DFT results

According to DFT (r2SCAN), CaAs2 (space group Pnma, No. 62) has a solar absorptivity of the opaque material of 61 %, a visible light transmission (VLT) through a 10 nm film of 34 %, a spectral width of the hyperbolic regime of 0.00 eV and a mean interband ε″ (800–2500 nm) of 7.3.
At the DFT-PBEsol level, PtCu2 (space group P-3m1) shows an atomic volume of 12.8 A^3/atom.
At the hybrid DFT (HSE06) level, a fluorine atom occupying an oxygen site in melt-quenched amorphous O0.6667Si0.3333 (remark: this method missed its lab check; a learned potential made the glass; HSE06 spreads holes too much in silica) shows a standard deviation over sites of the vertical charge transition level above the VBM, charge 0 to +1 of 0.19 eV, a standard deviation over sites of the vertical charge transition level above the VBM, charge 0 to -1 of 0.16 eV and a standard deviation over sites of the vertical charge transition level above the VBM, charge -1 to 0 of 0.97 eV.
At the hybrid DFT (HSE06) level, GaAlN2 (space group P-4m2, No. 115) (under an applied pressure of 7.5 GPa) shows a calculated direct gap Eg,dir of 4.347 eV.
At the HSE06+SOC level, free holes in In2Te3 (indium sesquitelluride) (space group Cc, No. 9) shows a Seebeck coefficient S at room temperature and doping concentration 1e+18 cm⁻³ of 387 uV/K, a Seebeck coefficient S at room temperature and doping concentration 1e+19 cm⁻³ of 204 uV/K, a Seebeck coefficient S at room temperature and doping concentration 1e+20 cm⁻³ of 82 uV/K and a Seebeck coefficient S at room temperature and doping concentration 1e+21 cm⁻³ of 35 uV/K.
At the DFT (r2SCAN) level, Ti4AlGe6Si (space group I-4m2, No. 119) shows a Ti 3d electron count per atom (filled states) of 3.1, a normalized first moment of the occupied Ti 3d projected density of states about EF of -2.01 eV, an Al 3p electron count per atom (filled states) of 2.1, a normalized first moment of the occupied Al 3p projected density of states about EF of -4.68 eV, a Ge 4s electron count per atom (filled states) of 1.4 and a normalized first moment of the occupied Ge 4s projected density of states about EF of -8.99 eV.
At the HSE06+SOC level, holes in Ca2TiO4 (space group I4/mmm) shows a Seebeck coefficient S at T = 600 K and doping concentration 1e+18 cm⁻³ of 715 uV/K, a Seebeck coefficient S at T = 600 K and doping concentration 1e+19 cm⁻³ of 517 uV/K, a Seebeck coefficient S at T = 600 K and doping concentration 1e+20 cm⁻³ of 321 uV/K and a Seebeck coefficient S at T = 600 K and doping concentration 1e+21 cm⁻³ of 141 uV/K.
At the r2SCAN+U+rVV10 level, Tl6VBr8 (space group Fm-3m, No. 225) shows a ΔE_hull of 61 meV atom⁻¹, a ρ_calc of 5.74 g/cm3 and an E_form (SOC) of -0.879 eV per atom.
At the r2SCAN+rVV10 level, TiW(110) [bcc (110)] on top of Ba3V2O8(01-12) (remark: this method failed a lab check: work of separation) shows a work of interfacial separation of 1.48 J/m2.
At the r2SCAN+rVV10 level, melt-quenched amorphous Si0.55La0.36Mg0.09O1.73 (remark: a learned potential made the glass) shows a glass-limit thermal conductivity at room temperature from Cahill's formula of 0.88 W/(m·K), a glass-limit thermal conductivity from Cahill's formula for T ≫ ΘD of 0.98 W/(m·K), a vL of 5.04 km/s and a transverse speed of sound of 2.61 km/s.
At the r2SCAN+rVV10 level, Pnnm In4Se3(010) on I4/mmm Ba2ZnN2(001) shows a work of interfacial separation of 0.708 J/m2, a smallest cross-interface atomic separation of 2.14 Å and a potential step due to the interface dipole of 2.50 eV.
At the DFT (r2SCAN) level, RbW2O6 (space group R3m, No. 160) (NM calculation) shows an atomic volume of 15.2 A^3/atom.
At the DFT (r2SCAN) level, LaYS3 (lanthanum yttrium sulfide) (space group P2_1/m, No. 11) (temperature: 300 K) shows a size of cubic forces relative to harmonic forces in per cent for classical thermal motion of 16, a 4ph percentage of the scattering rate of heat-carrying modes of 10 and a 100 × κC/(κP + κC) of 19.
At the Tersoff (force field) level, BeO (space group P42/mnm) (+1% biaxial strain in the (001) plane, other dimensions held) shows an E_strain of 2.691 meV atom⁻¹ and an average in-plane normal stress (+ tensile, − compressive) of 4.934 GPa.
According to DFT (r2SCAN), a-HfO2 with a crystalline W3Ir metal gate, with 7 O/nm² at the interface (remark: a learned potential made the glass) has a vacuum WF of the gate electrode with the dielectric removed of 5.498 eV and a rigid work of separation of 2.027 J/m2.
At the r2SCAN+rVV10 level, Cu2O(110) on top of rhombohedral GeTe(11-20) shows a smallest cross-interface atomic separation of 2.37 Å.
At the DD-PBE0 level, Cs2TlAlCl6 (space group Fm-3m, No. 225) ((111) biaxial strain, ε = +0.75%) shows a calculated electronic band gap of 6.04 eV.
According to DFT-PBEsol, NbCrTi4Si2C8 (space group Pm) has an atomic volume of 12.0 A^3/atom.
According to r2SCAN+U, LuCu3Fe4O12 (space group Im-3, No. 204) has a B/G ratio of 2.12, a longitudinal sound velocity vL of 7.29 km/s, a transverse wave speed cT of 3.92 km/s, an average sound velocity of 4.38 km/s, a characteristic Debye temperature Θ of 606 K and an amorphous limit of the lattice thermal conductivity of 1.8 W/(m·K).
At the hybrid DFT (HSE06) level, K4ZnSb2 (space group R-3m) shows an electron band mass of 0.24 m₀.
According to DFT (r2SCAN), a random substitutional alloy of Sr0.892Ca0.108O (space group Fm-3m, No. 225) has a ΔE_mix of 11.6 meV atom⁻¹, an Ω (regular solution model) of 0.242 eV per shared site, a ρ_calc of 4.86 g/cm3 and a departure of the cell volume from Vegard's law (positive if larger) of 0.2 %.
At the hybrid DFT (HSE06) level, a phosphorus self-interstitial in rock-salt lanthanum monophosphide (remark: further charges may be stable) shows a transition level ε(3+/2+) measured from the VBM of 0.13 eV, a transition level ε(3+/2+) measured down from the CBM of 0.00 eV, a transition level ε(2+/+) measured from the VBM of 0.13 eV, a transition level ε(2+/+) measured down from the CBM of 0.00 eV, a transition level ε(+/0) measured from the VBM of 0.13 eV and a transition level ε(+/0) measured down from the CBM of 0.00 eV.
According to r2SCAN+U, monoclinic double perovskite Lu2NiMnO6 (temperature: 600 K) has a frequency ω at which the normalized cumulative κL of 100 nm grains reaches 50% of 70 cm-1 and a frequency ω at which the normalized cumulative κL of 100 nm grains reaches 90% of 279 cm-1.
At the r2SCAN+U level, CsNi2F6 (space group Fd-3m, No. 227) shows a magnetic moment at the Ni site of 1.45 μB.